Calculated properties

monoclinic intermetallic Pd<sub>2</sub>ZnAl<sub>8</sub> (No. 12) by DFT (r2SCAN) => elastic constant (C11) 198 GPa, elastic constant (C12) 77.4 GPa, elastic constant (C13) 67.5 GPa, elastic constant (C22) 148 GPa, elastic constant (C23) 74.8 GPa, elastic constant (C33) 210 GPa
monoclinic intermetallic Fe<sub>2</sub>Rh<sub>6</sub>Ir (No. 12) by DFT (r2SCAN) => elastic constant (C44) 106 GPa, elastic constant (C55) 81.8 GPa, elastic constant (C66) 121 GPa, elastic constant (C15) 2.9 GPa, elastic constant (C25) -2.4 GPa, elastic constant (C35) -4.0 GPa
monoclinic potassium strontium cerium sulfide (K<sub>3</sub>SrCe<sub>2</sub>S<sub>6</sub>) (No. 12) by r²SCAN+rVV10 => elastic constant (C11) 84.3 GPa, elastic constant (C12) 25.7 GPa, elastic constant (C13) 24.5 GPa, elastic constant (C22) 84.3 GPa, elastic constant (C23) 24.6 GPa, elastic constant (C33) 61.2 GPa
monoclinic Se (No. 12) by r²SCAN+rVV10 => elastic constant (C46) -17.1 GPa
NdPdGa (Pnma) by DFT (r2SCAN) => elastic constant (C44) 35.9 GPa, elastic constant (C55) 13.7 GPa, elastic constant (C66) 18.0 GPa
orthorhombic ordered Cd<sub>0.5</sub>Zn<sub>0.5</sub>O (No. 33) by DFT (r2SCAN) => elastic constant (C11) 163 GPa, elastic constant (C12) 119 GPa, elastic constant (C13) 101 GPa, elastic constant (C22) 170 GPa, elastic constant (C23) 109 GPa, elastic constant (C33) 160 GPa
tetragonal intermetallic TiRuPtAl (No. 119) by DFT (r2SCAN) => elastic constant (C11) 340 GPa, elastic constant (C12) 178 GPa, elastic constant (C13) 158 GPa, elastic constant (C33) 346 GPa, elastic constant (C44) 111 GPa, elastic constant (C66) 173 GPa
hexagonal intermetallic Ti<sub>2</sub>TaCu<sub>6</sub> (No. 191) by DFT (r2SCAN) => elastic constant (C11) 303 GPa, elastic constant (C12) 114 GPa, elastic constant (C13) 89.4 GPa, elastic constant (C33) 292 GPa, elastic constant (C44) 49.4 GPa
triclinic C<sub>11</sub>H<sub>17</sub>N<sub>5</sub>S<sub>2</sub> (No. 2) by r²SCAN+rVV10 => elastic constant (C11) 18.3 GPa, elastic constant (C12) 8.6 GPa, elastic constant (C13) 9.8 GPa, elastic constant (C22) 24.4 GPa, elastic constant (C23) 9.6 GPa, elastic constant (C33) 15.6 GPa
RbC2O2 (C2/m) by DFT (r2SCAN) => elastic constant (C44) 11.9 GPa, elastic constant (C55) 9.5 GPa, elastic constant (C66) 6.7 GPa, elastic constant (C15) -8.5 GPa, elastic constant (C25) -3.2 GPa, elastic constant (C35) -5.2 GPa
monoclinic scandium titanium aluminum nitride (Sc<sub>2</sub>Ti<sub>4</sub>Al<sub>3</sub>N<sub>3</sub>) (No. 15) by DFT (r2SCAN) => elastic constant (C11) 311 GPa, elastic constant (C12) 68.1 GPa, elastic constant (C13) 62.7 GPa, elastic constant (C22) 309 GPa, elastic constant (C23) 62.2 GPa, elastic constant (C33) 292 GPa
tetragonal intermetallic Sc<sub>3</sub>Pd<sub>2</sub>Zn (No. 123) by DFT (r2SCAN) => elastic constant (C11) 158 GPa, elastic constant (C12) 88.0 GPa, elastic constant (C13) 75.1 GPa, elastic constant (C33) 158 GPa, elastic constant (C44) 45.8 GPa, elastic constant (C66) 52.6 GPa
monoclinic vanadium iron arsenide (V<sub>3</sub>FeAs<sub>4</sub>) (No. 6) by DFT (r2SCAN) => elastic constant (C44) 61.2 GPa, elastic constant (C55) 109 GPa, elastic constant (C66) 111 GPa, elastic constant (C15) 2.3 GPa, elastic constant (C25) -1.5 GPa, elastic constant (C35) 6.4 GPa
rhombohedral potassium strontium chromium oxide (K<sub>2</sub>SrCr<sub>2</sub>O<sub>8</sub>) (No. 166) by DFT (r2SCAN) => elastic constant (C11) 67.0 GPa, elastic constant (C12) 35.6 GPa, elastic constant (C13) 29.5 GPa, elastic constant (C33) 91.9 GPa, elastic constant (C44) 22.0 GPa, elastic constant (C14) 0.1 GPa
tetragonal iron palladium sulfide (FePd<sub>5</sub>S) (No. 123) by DFT (r2SCAN) => elastic constant (C11) 216 GPa, elastic constant (C12) 150 GPa, elastic constant (C13) 129 GPa, elastic constant (C33) 224 GPa, elastic constant (C44) 53.7 GPa, elastic constant (C66) 80.5 GPa
hexagonal zirconium niobium aluminum boride (ZrNb<sub>2</sub>AlB<sub>8</sub>) (No. 191) by DFT (r2SCAN) => elastic constant (C11) 578 GPa, elastic constant (C12) 54.9 GPa, elastic constant (C13) 139 GPa, elastic constant (C33) 375 GPa, elastic constant (C44) 127 GPa